First-principles data

Q: What does GGA-PBE give for Bi4AsO4Br (C2/m)?
A: The volume of the conventional unit cell is 402.6 Å³, the number of atoms in the cell is 20 and the volume per atom is 20.13 Å³.

Task: estimate the r²SCAN+rVV10 result for C2H20CdN6O12S2 (P-1, No. 2).
Answer: volume of the conventional unit cell (Z = 1) 368.1 Å³ and volume per atom 8.560 Å³

Q: What does MACE-MPA-0 (machine-learned potential) give for ScCu4ZnAl2 (P4/mmm)?
A: The volume of the conventional unit cell is 113.6 Å³ and the number of formula units Z is 1.

Task: estimate the r²SCAN result for Hf5ZrN3 (C2/m, No. 12).
Answer: volume of the conventional unit cell 557.6 Å³ and number of formula units Z 4

Task: estimate the r²SCAN result for Ag2ZrGa (Pmma, No. 51).
Answer: volume of the conventional unit cell (48 atoms) 877.9 Å³ and volume per atom 18.29 Å³

Q: What does rVV10 give for C46H44N6O2 (P-1, No. 2)?
A: The volume of the conventional unit cell is 893.7 Å³, the number of formula units Z is 1 and the volume per atom is 9.119 Å³.

Task: estimate the r²SCAN+U result for MnSiF6 (R-3).
Answer: volume of the conventional unit cell (hexagonal axes) 286.6 Å³, number of formula units Z 3 and volume per atom 11.94 Å³

Task: estimate the LDA result for NaVN2 (Fd-3m, No. 227).
Answer: volume of the conventional unit cell (Z = 8) 525.0 Å³

Task: estimate the r²SCAN+U result for K3Mo10O30 (C2/m).
Answer: volume of the conventional unit cell (Z = 2) 1226 Å³ and volume per atom 14.25 Å³

Q: What does MACE-MPA-0 (machine-learned potential) give for Ni2AuAg (Fm-3m)?
A: The volume of the conventional unit cell is 231.9 Å³, the number of atoms in the cell is 16 and the volume per atom is 14.49 Å³.

Q: What does HSE give for MnFePtNi5 (Amm2, No. 38)?
A: The volume of the conventional unit cell (Z = 2) is 193.4 Å³.

Task: estimate the LDA result for SrAuAl6 (P4/mmm).
Answer: volume of the conventional unit cell (Z = 1) 157.4 Å³

Q: What does Stillinger-Weber (force field) give for CdHgTe2 (Pnma, No. 62)?
A: The volume of the conventional unit cell (16 atoms) is 678.9 Å³ and the volume per atom is 42.43 Å³.

Q: What does PET-MAD-S 1.6 (machine-learned potential) give for simple cubic arsenic?
A: The volume of the conventional unit cell (1 atom) is 19.96 Å³.

Task: estimate the PBE+U result for Ca3PtVO6 (R-3c, No. 167).
Answer: volume of the conventional unit cell (hexagonal axes, 66 atoms) 836.2 Å³

Task: estimate the r²SCAN+rVV10 result for KSc21Te32 (P2/m, No. 10).
Answer: volume of the conventional unit cell (Z = 1) 1626 Å³